DFT results

Compound  Space group  Method  Vibrational entropy (50 K) [J/(mol K)]  Vibrational entropy (100 K) [J/(mol K)]  Vibrational entropy (200 K) [J/(mol K)]  Vibrational entropy (298 K) [J/(mol K)]  Vibrational entropy (600 K) [J/(mol K)]  Vibrational entropy (1000 K) [J/(mol K)]  expt.
zinc-blende InAs  -  r²SCAN+rVV10  12.4  30.4  58.2  76.8  110.6  136.0  standard entropy = 75.7 J/(mol K) (single crystal, 298 K)
SrY₂S₄  Pnma, No. 62  r²SCAN  19.6  68.6  157.5  219.8  336.7  424.9  -
Na3Ga(HPO4)(PO4)(OH)  C2/m  r²SCAN  24  78  194  292  515  706  -
Pr₂Te₄O₁₁  C2/c, No. 15  r²SCAN  41  126  286  410  668  876  -
MgAgAs-type ScAuSn  -  r²SCAN  13.2  40.2  82.2  110.1  161.1  199.2  -
Na₄BiPu₃S₈  R3̄m, No. 166  r²SCAN  67  200  416  563  834  1037  -
Th3P4-type La₃Te₄  -  r²SCAN+rVV10  59.5  147.7  259.0  326.9  448.0  536.9  -
BaC₂  C2/c, No. 15  r²SCAN  14.4  37.5  73.8  98.4  144.0  179.1  BaC2 (I4/mmm): standard entropy = 87.9 J/(mol K) (298.15 K)
AgGaTeSe  Cc, No. 9  r²SCAN+rVV10  34.4  75.2  133.6  170.8  239.2  290.0  -
SrAg(SeO3)2  C2/c  r²SCAN  32  89  184  256  408  530  -
BaIn2Si3O10  P21/m  r²SCAN  21  75  189  286  507  696  -
TlSbP₂S₆  P2₁, No. 4  r²SCAN+rVV10  56  129  242  324  485  609  -